Formula & Symmetry & System & Functional & Result \\
\hline
hexagonal Sc₃GaO & No. 194 & In_Ga defect, 1/6 substitution & OFR2 & mean density of states in a window of roughly ±0.4 eV centred on EF 0.801 states/eV per atom \\
monoclinic Zr₂Ti₃Ge₄ & No. 14 & pressure: 4 GPa & DFT (PBEsol) & mean density of states in a window of roughly ±0.4 eV centred on EF 0.595 states/eV per atom \\
ZrSeTe & Cm & - & TM & mean density of states in a window of roughly ±0.4 eV centred on EF 0.202 states/eV per atom \\
orthorhombic MgCu₃O₄ & No. 65 & - & TPSS & mean density of states in a window of roughly ±0.4 eV centred on EF 0.456 states/eV per atom; spin polarization ratio near the Fermi energy 1.20 %; maximum local spin moment 0.619 Bohr magnetons \\